Simulation summary

r²SCAN gives monoclinic AgRuP$_{2}$O$_{8}$ (space group C2/m) a vib. entropy (50 K) of 20 J/(mol K), a vib. entropy (100 K) of 60 J/(mol K), a vib. entropy (200 K) of 143 J/(mol K), a vib. entropy (298 K) of 214 J/(mol K), a vib. entropy (600 K) of 377 J/(mol K) and a vib. entropy (1000 K) of 517 J/(mol K).

r2SCAN+U predicts that monoclinic lithium iron silicate (Li$_{2}$FeSiO$_{4}$) (space group P2$_{1}$/c) has a vib. entropy (50 K) of 5.6 J/(mol K), a vib. entropy (100 K) of 24.0 J/(mol K), a vib. entropy (200 K) of 72.8 J/(mol K), a vib. entropy (298 K) of 120.0 J/(mol K), a vib. entropy (600 K) of 232.0 J/(mol K) and a vib. entropy (1000 K) of 326.4 J/(mol K).

r2SCAN+U gives BaNiF4 (space group Cmc21) a vib. entropy (50 K) of 16.8 J/(mol K), a vib. entropy (100 K) of 51.6 J/(mol K), a vib. entropy (200 K) of 117.6 J/(mol K), a vib. entropy (298 K) of 167.4 J/(mol K), a vib. entropy (600 K) of 265.2 J/(mol K) and a vib. entropy (1000 K) of 340.2 J/(mol K).

r2SCAN+rVV10 gives FeNbTe3 (space group P21/m) a vib. entropy (50 K) of 27.0 J/(mol K), a vib. entropy (100 K) of 74.5 J/(mol K), a vib. entropy (200 K) of 146.0 J/(mol K), a vib. entropy (298 K) of 192.5 J/(mol K), a vib. entropy (600 K) of 278.0 J/(mol K) and a vib. entropy (1000 K) of 341.0 J/(mol K).

r2SCAN+rVV10 predicts that CsYHgSe3 (space group Cmcm) has a vib. entropy (50 K) of 55.2 J/(mol K), a vib. entropy (100 K) of 124.2 J/(mol K), a vib. entropy (200 K) of 215.4 J/(mol K), a vib. entropy (298 K) of 273.0 J/(mol K), a vib. entropy (600 K) of 376.2 J/(mol K) and a vib. entropy (1000 K) of 452.4 J/(mol K).

r2SCAN+rVV10 predicts that rhombohedral Sc$_{2}$Cs$_{3}$Cl$_{9}$ (space group R$\bar{3}$c) has a vib. entropy (50 K) of 98 J/(mol K), a vib. entropy (100 K) of 235 J/(mol K), a vib. entropy (200 K) of 430 J/(mol K), a vib. entropy (298 K) of 557 J/(mol K), a vib. entropy (600 K) of 794 J/(mol K) and a vib. entropy (1000 K) of 972 J/(mol K).

r²SCAN predicts that betaII-lithium orthovanadate (Li3VO4) has a vib. entropy (50 K) of 4.0 J/(mol K), a vib. entropy (100 K) of 20.8 J/(mol K), a vib. entropy (200 K) of 71.2 J/(mol K), a vib. entropy (298 K) of 120.0 J/(mol K), a vib. entropy (600 K) of 233.6 J/(mol K) and a vib. entropy (1000 K) of 329.6 J/(mol K).

r2SCAN+rVV10 gives tetragonal NaRbS (space group P4/nmm) a vib. entropy (50 K) of 16.5 J/(mol K), a vib. entropy (100 K) of 44.7 J/(mol K), a vib. entropy (200 K) of 87.3 J/(mol K), a vib. entropy (298 K) of 115.2 J/(mol K), a vib. entropy (600 K) of 166.2 J/(mol K) and a vib. entropy (1000 K) of 204.0 J/(mol K).

r²SCAN predicts that rhombohedral strontium hafnate (SrHfO$_{3}$) (space group R$\bar{3}$) has a vib. entropy (50 K) of 10.0 J/(mol K), a vib. entropy (100 K) of 32.5 J/(mol K), a vib. entropy (200 K) of 77.0 J/(mol K), a vib. entropy (298 K) of 114.0 J/(mol K), a vib. entropy (600 K) of 191.0 J/(mol K) and a vib. entropy (1000 K) of 252.5 J/(mol K). Experiment gives SrHfO3 (monoclinic) a standard entropy of 113 J/(mol K) (298 K).

r2SCAN+U predicts that K4MnMo4O15 (space group P-3) has a vib. entropy (50 K) of 62 J/(mol K), a vib. entropy (100 K) of 190 J/(mol K), a vib. entropy (200 K) of 418 J/(mol K), a vib. entropy (298 K) of 590 J/(mol K), a vib. entropy (600 K) of 948 J/(mol K) and a vib. entropy (1000 K) of 1236 J/(mol K).

r²SCAN gives hexagonal AlCdLa$_{3}$S$_{7}$ (space group P6$_{3}$) a vib. entropy (50 K) of 43 J/(mol K), a vib. entropy (100 K) of 131 J/(mol K), a vib. entropy (200 K) of 280 J/(mol K), a vib. entropy (298 K) of 385 J/(mol K), a vib. entropy (600 K) of 584 J/(mol K) and a vib. entropy (1000 K) of 736 J/(mol K).

r2SCAN+U gives monoclinic V$_{2}$CrKO$_{7}$ (space group P2/c) a vib. entropy (50 K) of 12 J/(mol K), a vib. entropy (100 K) of 47 J/(mol K), a vib. entropy (200 K) of 130 J/(mol K), a vib. entropy (298 K) of 201 J/(mol K), a vib. entropy (600 K) of 360 J/(mol K) and a vib. entropy (1000 K) of 492 J/(mol K).

r2SCAN+U predicts that delafossite silver ferrite (AgFeO2) (space group R$\bar{3}$m) has a vib. entropy (50 K) of 8.8 J/(mol K), a vib. entropy (100 K) of 27.2 J/(mol K), a vib. entropy (200 K) of 63.2 J/(mol K), a vib. entropy (298 K) of 92.8 J/(mol K), a vib. entropy (600 K) of 154.8 J/(mol K) and a vib. entropy (1000 K) of 204.0 J/(mol K).

r²SCAN gives Li2Sr6Cr2ON8 (space group P-1) a vib. entropy (50 K) of 34 J/(mol K), a vib. entropy (100 K) of 116 J/(mol K), a vib. entropy (200 K) of 279 J/(mol K), a vib. entropy (298 K) of 412 J/(mol K), a vib. entropy (600 K) of 699 J/(mol K) and a vib. entropy (1000 K) of 929 J/(mol K).

r²SCAN gives TaFeGe (space group Pnma) a vib. entropy (50 K) of 8.1 J/(mol K), a vib. entropy (100 K) of 29.1 J/(mol K), a vib. entropy (200 K) of 66.9 J/(mol K), a vib. entropy (298 K) of 93.6 J/(mol K), a vib. entropy (600 K) of 144.0 J/(mol K) and a vib. entropy (1000 K) of 181.5 J/(mol K).

r²SCAN gives cubic Sn$_{4}$Ir$_{4}$Sr$_{3}$ (space group I$\bar{4}$3m) a vib. entropy (50 K) of 68 J/(mol K), a vib. entropy (100 K) of 185 J/(mol K), a vib. entropy (200 K) of 349 J/(mol K), a vib. entropy (298 K) of 453 J/(mol K), a vib. entropy (600 K) of 641 J/(mol K) and a vib. entropy (1000 K) of 781 J/(mol K).

r²SCAN predicts that Er3NiAl3Ge2 (space group P-62m) has a vib. entropy (50 K) of 25.2 J/(mol K), a vib. entropy (100 K) of 92.7 J/(mol K), a vib. entropy (200 K) of 210.6 J/(mol K), a vib. entropy (298 K) of 291.6 J/(mol K), a vib. entropy (600 K) of 442.8 J/(mol K) and a vib. entropy (1000 K) of 556.2 J/(mol K).

r²SCAN predicts that orthorhombic Ni$_{3}$Cs$_{2}$S$_{4}$ (space group Fmmm) has a vib. entropy (50 K) of 45.9 J/(mol K), a vib. entropy (100 K) of 110.7 J/(mol K), a vib. entropy (200 K) of 218.7 J/(mol K), a vib. entropy (298 K) of 296.1 J/(mol K), a vib. entropy (600 K) of 445.5 J/(mol K) and a vib. entropy (1000 K) of 558.0 J/(mol K).

r2SCAN+U gives monoclinic VMg$_{3}$O$_{4}$ (space group P2/c) a vib. entropy (50 K) of 1.6 J/(mol K), a vib. entropy (100 K) of 12.8 J/(mol K), a vib. entropy (200 K) of 62.4 J/(mol K), a vib. entropy (298 K) of 114.4 J/(mol K), a vib. entropy (600 K) of 232.8 J/(mol K) and a vib. entropy (1000 K) of 330.4 J/(mol K).

r²SCAN gives tetragonal ZnMgO$_{2}$ (space group I$\bar{4}$2d) a vib. entropy (50 K) of 4.0 J/(mol K), a vib. entropy (100 K) of 16.8 J/(mol K), a vib. entropy (200 K) of 46.0 J/(mol K), a vib. entropy (298 K) of 73.2 J/(mol K), a vib. entropy (600 K) of 132.8 J/(mol K) and a vib. entropy (1000 K) of 181.6 J/(mol K).

r2SCAN+rVV10 gives CaBi2Se4 (space group R-3m) a vib. entropy (50 K) of 49.0 J/(mol K), a vib. entropy (100 K) of 125.3 J/(mol K), a vib. entropy (200 K) of 231.0 J/(mol K), a vib. entropy (298 K) of 297.5 J/(mol K), a vib. entropy (600 K) of 417.2 J/(mol K) and a vib. entropy (1000 K) of 506.1 J/(mol K).

r²SCAN predicts that hexagonal InFeLa$_{3}$S$_{7}$ (space group P6$_{3}$) has a vib. entropy (50 K) of 50 J/(mol K), a vib. entropy (100 K) of 143 J/(mol K), a vib. entropy (200 K) of 298 J/(mol K), a vib. entropy (298 K) of 406 J/(mol K), a vib. entropy (600 K) of 607 J/(mol K) and a vib. entropy (1000 K) of 758 J/(mol K).

r2SCAN+rVV10 gives tetragonal MgCa$_{3}$Se$_{4}$ (space group P4/mmm) a vib. entropy (50 K) of 28.8 J/(mol K), a vib. entropy (100 K) of 97.6 J/(mol K), a vib. entropy (200 K) of 208.0 J/(mol K), a vib. entropy (298 K) of 281.6 J/(mol K), a vib. entropy (600 K) of 417.6 J/(mol K) and a vib. entropy (1000 K) of 518.4 J/(mol K).

r2SCAN+U gives monoclinic Co$_{2}$SiP$_{4}$O$_{14}$ (space group C2/c) a vib. entropy (50 K) of 19 J/(mol K), a vib. entropy (100 K) of 78 J/(mol K), a vib. entropy (200 K) of 210 J/(mol K), a vib. entropy (298 K) of 326 J/(mol K), a vib. entropy (600 K) of 596 J/(mol K) and a vib. entropy (1000 K) of 836 J/(mol K).